{"formula": "CsSeH", "sg": "P21/m", "xc": "r2SCAN+rVV10", "formation energy [eV/atom]": -0.87, "measured": "CsSeH (Pm-3m): formation enthalpy = -36.7 kcal/mol (298 K)"}
{"formula": "HTT La2NiO4", "xc": "GAM", "formation energy [eV/atom]": -2.25}
{"formula": "orthorhombic silicon diphosphide", "sg": "Pbam", "xc": "r2SCAN+rVV10", "formation energy [eV/atom]": -0.15}
{"formula": "ScMn2Al5", "sg": "I4/mmm", "xc": "DFT (r2SCAN)", "formation energy [eV/atom]": -0.39}
{"formula": "hexagonal ErZn3P3", "sg": "P6_3/mmc", "xc": "DFT (r2SCAN)", "formation energy [eV/atom]": -0.75}
{"formula": "tetragonal Cd3BeS4", "sg": "I-42m", "xc": "hybrid DFT (HSE06)", "formation energy [eV/atom]": -0.84}
{"formula": "IrPtAl2", "sg": "R-3m", "case": "4 + 4 superlattice", "xc": "PET-MAD-S 1.6 (machine-learned potential)", "formation energy [eV/atom]": -1.00}
{"formula": "trigonal MnFe2Ni", "sg": "P3m1", "xc": "MS0", "remark": "doubtful: it includes the strain energy of another functional's geometry", "formation energy [eV/atom]": 0.19}
{"formula": "tetragonal BiUTe", "sg": "P4/nmm", "xc": "r2SCAN+rVV10", "formation energy [eV/atom]": -0.81}
{"formula": "ZrRu2", "sg": "Fd-3m", "xc": "DFT (r2SCAN)", "formation energy [eV/atom]": -0.36}
{"formula": "monoclinic AgPu2F8", "sg": "C2/m", "xc": "DFT (r2SCAN)", "formation energy [eV/atom]": -3.50}
{"formula": "monoclinic GeSi2S6", "sg": "C2/c", "xc": "DFT (r2SCAN)", "formation energy [eV/atom]": -0.58}
{"formula": "rhombohedral KScSeS", "sg": "R3m", "xc": "DFT (r2SCAN)", "formation energy [eV/atom]": -1.95}
{"formula": "orthorhombic Mn5Cu", "sg": "Cmmm", "xc": "vdW-DF", "remark": "doubtful: it includes the strain energy of another functional's geometry", "formation energy [eV/atom]": 0.23}
{"formula": "tetragonal lanthanum oxytelluride (La2O2Te)", "sg": "I4/mmm", "xc": "r2SCAN+rVV10", "formation energy [eV/atom]": -3.34}
{"formula": "orthorhombic ZrFe6Ga6", "sg": "Immm", "xc": "DFT (r2SCAN)", "formation energy [eV/atom]": -0.27}